DFT results

At the r²SCAN+rVV10 with HSE06 band edges level, interstitial H in MgMoTeO6 [P21212] (in the growth that favours it most) shows a formation energy (charge +1, Fermi level at VBM) of -1.75 eV, a formation energy (charge 0, Fermi level at VBM) of 1.03 eV and a formation energy (charge -1, Fermi level at VBM) of 5.22 eV.